[r2SCAN meta-GGA] Zn2Au5Pd5 [C2/m, monoclinic]: absorptive part of the interband relative permittivity at 3 eV = 9.8, absorptive part of the interband relative permittivity at 5 eV = 5.5
[r2SCAN meta-GGA] Ca2BiO2(AsO4) [Cmc21], (130) surface: γ_surf = 0.62 J/m2
[r2SCAN meta-GGA] TiHf2N2 [C2/m, monoclinic]: cell volume per atom = 13.0 Å³/atom
[r2SCAN+U] Li3FeF6 [Pna21]: highest lattice vibrational frequency = 634 cm⁻¹, maximum longitudinal phonon frequency at the Gamma point = 634 cm⁻¹, DOS-weighted average phonon frequency ωav = 309 cm⁻¹, θD (from mean phonon frequency) = 593 K, largest frequency gap in the phonon band structure = 0 cm⁻¹, zero-point vibrational energy = 57.5 meV per atom
[r2SCAN meta-GGA] Pd9Ti2Ca [P4/mmm, tetragonal]: absorptive part of the interband relative permittivity at 3 eV = 23, absorptive part of the interband relative permittivity at 5 eV = 6.7
[r2SCAN+rVV10] ordered W0.25Mo0.75S1.5Te0.5 [P-6m2, hexagonal]: unit-cell parameter a = 3.253 Å, c lattice constant = 25.84 Å
[r2SCAN+rVV10] PuH2I3 [P-1]: opposite-spin valence band edge below the VBM = 0.77 eV, CBM offset between the two spin channels = 1.62 eV
[HSE06+SOC] ZnInGaTeSe3 [P1], holes: largest ratio of power factor to scattering time at 300 K = 7.3 ×10¹⁰ W/(m K² s), largest ratio of power factor to scattering time at 600 K = 22 ×10¹⁰ W/(m K² s), largest ratio of power factor to scattering time at 900 K = 36 ×10¹⁰ W/(m K² s)
[r2SCAN+rVV10] CsTlGeSeS2 [C2/m]: electron density-of-states effective mass = 1.7 m_e, conduction-band effective DOS at 300 K = 5.4e+19 cm^-3, E_CB2 − E_CB1 = 0.71 eV, hole effective mass mh* = 1.3 m_e, hole DOS mass mdh = 3.4 m_e, effective density of states for holes at T = 300 K = 1.6e+20 cm^-3
[BEEF-vdW] Ni4Cr [I4/m, tetragonal]: calculated energy band gap = 0.00 eV
[r2SCAN with the coupling to phonons] CrB-type PtTh: linear specific heat coefficient at the r2SCAN level = 4.02 mJ/(mol K²)
[r2SCAN+SOC] GeSiS3 [P21/c, monoclinic], holes: largest ratio of power factor to scattering time at 300 K = 14 ×10¹⁰ W/(m K² s), largest ratio of power factor to scattering time at 600 K = 26 ×10¹⁰ W/(m K² s), largest ratio of power factor to scattering time at 900 K = 30 ×10¹⁰ W/(m K² s)
[r2SCAN meta-GGA] Zn12InGa7 [R-3m]: cell volume per atom = 17.1 Å³/atom
[r2SCAN meta-GGA] AgBa3 [Cmcm, orthorhombic]: mass density = 4.29 g/cc
[r2SCAN meta-GGA] TlCsGe2F6 [C2/c, monoclinic]: energy above the convex hull = 78 meV per atom, cohesive energy = 3.97 eV atom⁻¹, mass density = 4.68 g/cc, formation energy with SOC = -2.366 eV atom⁻¹
[HSE06 hybrid DFT] Zr2BaF10 [C2/c, monoclinic]: electronic part of the relative permittivity (εel) = 2.23, refractive index = 1.49, birefringence = 0.011, sub-gap reflectivity R = 0.039, high-frequency polarizability α∞ = 13.9 Å³ per formula unit